Simulation summary

Compound  Symmetry  Method  Remark  Result  expt.
monoclinic Ba2P2Se6  P2_1/c, no. 14  r²SCAN+rVV10  -  gap slope with pressure -17.1 meV/GPa; calculated gap slope with log volume 0.47 eV; calculated least direct gap slope with log volume -0.80 eV; hydrostatic bulk modulus 27.4 GPa  -
FeIn(AsO4)2  I-4m2  r²SCAN+U  -  gap slope with pressure 30.5 meV/GPa; calculated gap slope with log volume -4.73 eV; calculated least direct gap slope with log volume -4.72 eV; log moment slope with log volume 0.04; hydrostatic bulk modulus 155 GPa  -
Ba2Ca2Cu3HgO8  P4/mmm  DFT-r2SCAN  -  gap slope with pressure 1.9 meV/GPa; calculated gap slope with log volume -0.18 eV; calculated least direct gap slope with log volume -1.17 eV; log moment slope with log volume 0.19; hydrostatic bulk modulus 91.6 GPa  Ba2Ca2Cu3HgO8 (Hg-1223, P4/mmm): bulk modulus = 92.6 GPa (optimally doped)
triclinic Ti11O18  P1, no. 1  r²SCAN+U  -  gap slope with pressure -23.4 meV/GPa; calculated gap slope with log volume 4.00 eV; log moment slope with log volume 0.78; hydrostatic bulk modulus 171 GPa  -
cubic CoBiSe  P2_13, no. 198  DFT-r2SCAN  -  gap slope with pressure -0.4 meV/GPa; calculated gap slope with log volume 0.04 eV; calculated least direct gap slope with log volume -0.11 eV; hydrostatic bulk modulus 101 GPa  -
monoclinic Ba6P2NF3  C2/m, no. 12  r²SCAN+rVV10  -  gap slope with pressure -95.9 meV/GPa; calculated gap slope with log volume 1.68 eV; calculated least direct gap slope with log volume 1.68 eV; hydrostatic bulk modulus 17.5 GPa  -
monoclinic Li6HoB3O9  P2_1/c, no. 14  DFT-r2SCAN  4f levels left out  gap slope with pressure 50.1 meV/GPa; calculated gap slope with log volume -4.28 eV; calculated least direct gap slope with log volume -4.28 eV; hydrostatic bulk modulus 85.5 GPa  -
monoclinic Li2C5O5·2H2O  C2/c, no. 15  r²SCAN+rVV10  -  gap slope with pressure -39.6 meV/GPa; calculated gap slope with log volume 1.03 eV; calculated least direct gap slope with log volume 1.91 eV; hydrostatic bulk modulus 26.0 GPa  -
monoclinic Al6MgO10  Cm, no. 8  DFT-r2SCAN  -  gap slope with pressure 31.0 meV/GPa; calculated gap slope with log volume -6.42 eV; hydrostatic bulk modulus 207 GPa  -
hexagonal V3Ca2O8  P6_3, no. 173  r²SCAN+U  -  gap slope with pressure -5.1 meV/GPa; calculated gap slope with log volume 0.62 eV; calculated least direct gap slope with log volume 0.69 eV; log moment slope with log volume 0.40; hydrostatic bulk modulus 123 GPa  -
perovskite ScHoO3  -  DFT-r2SCAN  4f levels left out  gap slope with pressure 8.7 meV/GPa; calculated gap slope with log volume -1.56 eV; calculated least direct gap slope with log volume -1.56 eV; hydrostatic bulk modulus 179 GPa  -
orthorhombic Y2O2Te  Fddd, no. 70  DFT-r2SCAN  -  gap slope with pressure -11.1 meV/GPa; calculated gap slope with log volume 1.21 eV; calculated least direct gap slope with log volume 1.21 eV; hydrostatic bulk modulus 109 GPa  -
triclinic V2HfMgO6  P1, no. 1  r²SCAN+U  -  gap slope with pressure -6.1 meV/GPa; calculated gap slope with log volume 1.17 eV; calculated least direct gap slope with log volume 1.44 eV; log moment slope with log volume 0.23; hydrostatic bulk modulus 190 GPa  -
orthorhombic NbZrO4F  P222_1, no. 17  DFT-r2SCAN  -  gap slope with pressure -0.5 meV/GPa; calculated gap slope with log volume 0.07 eV; calculated least direct gap slope with log volume 0.12 eV; hydrostatic bulk modulus 149 GPa  -
rhombohedral Cu3Rb3As2  R-3m, no. 166  r²SCAN+rVV10  -  gap slope with pressure 9.0 meV/GPa; calculated gap slope with log volume -0.24 eV; calculated least direct gap slope with log volume -0.24 eV; hydrostatic bulk modulus 26.8 GPa  -
monoclinic Zr2MgF10  C2/c, no. 15  DFT-r2SCAN  -  gap slope with pressure 15.2 meV/GPa; calculated gap slope with log volume -0.87 eV; calculated least direct gap slope with log volume -0.83 eV; hydrostatic bulk modulus 57.6 GPa  -
rhombohedral NiBi2GeO6  R3, no. 146  r²SCAN+U  -  gap slope with pressure 7.7 meV/GPa; calculated gap slope with log volume -0.89 eV; calculated least direct gap slope with log volume -1.03 eV; log moment slope with log volume -0.03; hydrostatic bulk modulus 116 GPa  -
monoclinic C7H15NaO7Te  P2_1, no. 4  r²SCAN+rVV10  -  gap slope with pressure -118 meV/GPa; calculated gap slope with log volume 2.29 eV; calculated least direct gap slope with log volume 1.63 eV; hydrostatic bulk modulus 19.4 GPa  -
KFeP2O7  P21/c  r²SCAN+U  -  gap slope with pressure 30.6 meV/GPa; calculated gap slope with log volume -1.68 eV; calculated least direct gap slope with log volume -1.52 eV; log moment slope with log volume 0.00; hydrostatic bulk modulus 55.0 GPa  -
Ac4N2Te2S  C2/m  r²SCAN+rVV10  -  gap slope with pressure -40.0 meV/GPa; calculated gap slope with log volume 2.10 eV; calculated least direct gap slope with log volume 2.45 eV; hydrostatic bulk modulus 52.4 GPa  -
Tl5Se2Cl  P4/ncc  r²SCAN+rVV10  -  gap slope with pressure -171 meV/GPa; calculated gap slope with log volume 4.41 eV; calculated least direct gap slope with log volume 4.41 eV; hydrostatic bulk modulus 25.8 GPa  -
triclinic AgPdO5P  P-1, no. 2  DFT-r2SCAN  -  gap slope with pressure -4.5 meV/GPa; calculated gap slope with log volume 0.43 eV; calculated least direct gap slope with log volume 0.71 eV; log moment slope with log volume 0.36; hydrostatic bulk modulus 94.4 GPa  -
triclinic MgBi4O8  P-1, no. 2  DFT-r2SCAN  -  gap slope with pressure -21.3 meV/GPa; calculated gap slope with log volume 1.67 eV; calculated least direct gap slope with log volume 1.75 eV; hydrostatic bulk modulus 78.3 GPa  -
tetragonal RhSbO4  I4_1md, no. 109  DFT-r2SCAN  -  gap slope with pressure 21.2 meV/GPa; calculated gap slope with log volume -4.74 eV; calculated least direct gap slope with log volume -4.86 eV; hydrostatic bulk modulus 224 GPa  -